First-principles data

LDA gives C14H24N2NiO15P4 (#15) (remark: another spin order may be lower) a total magnetic moment per formula unit of 2.00 μB. PBEsol predicts that gadolinium oxyselenide (#164) (remark: other calculations of this phase find no net moment) has a total magnetic moment per formula unit of 14.0 μB. r²SCAN gives Ti6N (#148) a total magnetic moment per formula unit of 0.00 μB. r²SCAN predicts that Ni3Co3Ir (#160) (remark: another spin order may be lower) has a total magnetic moment per formula unit of 8.44 μB.